Calculated properties

K₂Pb₄Si₈O₂₁ [P1̄, no. 2]
functional: r2SCAN meta-GGA
avg. Bader charge (K): 0.89 e
avg. Bader charge (Pb): 1.43 e
avg. Bader charge (Si): 3.33 e
avg. Bader charge (O): -1.63 e

Sc3Zn2In3 [P-62m]
functional: r2SCAN meta-GGA
avg. Bader charge (Sc): 1.43 e
avg. Bader charge (Zn): -1.08 e
avg. Bader charge (In): -0.71 e